r2SCAN meta-GGA gives Nd4S3Zn (I4/mmm) a bulk modulus B of 79 GPa.

r2SCAN meta-GGA gives Hf2V3Ir (R-3m) a plasma frequency ω_p of 3.1 eV, a Fermi-surface rms of the electron group velocity of 0.40 ×10⁶ m/s, a logarithmic moment ω_ln of the Eliashberg function of 23 meV, a coupling-weighted RMS phonon energy of 26 meV, an electron-phonon coupling constant λ times mean square phonon energy of 110 meV² and a phonon energy at which the cumulative electron-phonon coupling λ(ω) reaches half its total of 28 meV.

r2SCAN+rVV10 shifted to the HSE06 gap gives HgI6NpSr (P312) an ordinary refractive index at 589 nm of 2.31 and a n (E ∥ c, λ = 589 nm) of 2.32.

mTASK gives BaSrPb4Te6 (C2/m) (remark: doubtful) a conduction-band effective mass of 0.18 m_0.

r2SCAN+rVV10 predicts that NiSc3I3 (P21/m) has a Ni 3d partial density of states at the Fermi level per eV per Ni atom of 0.18, a Sc 3d partial density of states at the Fermi level per eV per Sc atom of 0.63 and an I 5p partial density of states at the Fermi level per eV per I atom of 0.027.

EV93 gives Ca3O8Ta2 (R-3m) a conduction-band effective mass of 0.50 m_0.

When BN (cubic, F-43m) is measured, the defect level below the conduction band is 0.32 eV (single crystal, for S, donor, activation energy). HSE06 hybrid DFT predicts that S_N in hexagonal BN (remark: The perfect crystal gains by a distortion that a defect or a carrier set off in another calculation, so it is probably unstable at 0 K, and these numbers are for the undistorted form) has a trap level E_t − E_v (+1/0) of 4.06 eV, a trap depth E_c − E_t (+1/0) of 0.82 eV, a trap level E_t − E_v (0/−1) of 4.68 eV and a trap depth E_c − E_t (0/−1) of 0.19 eV.

HSE06+BSE gives CaO8Sc4Sr (F-43m) (ε_biax = +1.5% in the (110) plane) a binding energy E_bind of the lowest momentum-direct exciton of 0.739 eV and a real part of the complex refractive index at 589 nm with excitonic effects of 2.042.

r2SCAN meta-GGA predicts that Al4Ba3Zn4 (I-43m) has a Drude plasma energy ħΩ_p of 3.48 eV, a v_F,rms of 4.93 ×10⁵ m/s and a bulk resistivity × electron mean free path of 21.1 ×10⁻¹⁶ Ω m².

r2SCAN meta-GGA gives BiZrS2 (R-3m) a λ at the reflectance dip of 520 nm and a R at the reflectance dip of 32 %.

r2SCAN+rVV10 gives I2La (I4/mmm) (remark: metallic, and in good metals electrons carry most of the heat) a Pugh's ratio B/G of 1.46, a longitudinal acoustic velocity of 2.87 km s⁻¹, a transverse acoustic velocity of 1.72 km s⁻¹, an average sound speed v_avg of 1.90 km s⁻¹, a Θ_D of 171 K and a minimum lattice thermal conductivity of 0.32 W/mK.

r2SCAN+U+rVV10 predicts that Cl5FeMg (C2/c) has a conduction-band effective mass 10° off the bc-plane normal of 25 m_0.

DFT (PBEsol) gives Mg5Se4Te (Immm) a frequency of the lowest Γ-point optical mode (negative values denote imaginary frequencies) of 58.91 1/cm.

r2SCAN meta-GGA predicts that CaF2 (P-62m) has a conduction-band density-of-states effective mass of 0.81 m_0, a conduction-band effective DOS at 300 K of 1.8e+19 per cm³, a CB1–CB2 separation of 1.42 eV, a m_h* of 7.4 m_0, a m_h* (DOS) of 33 m_0 and an effective density of states in the valence band at 300 K of 4.8e+21 per cm³.

r2SCAN+rVV10 gives C32H26Mn2N4O10 (P-1) a Curie–Weiss temperature of -0.16 K.

r2SCAN meta-GGA predicts that CaSn9Sr2 (P4/mmm) has an average volume per atom of 27.9 Å³ per atom.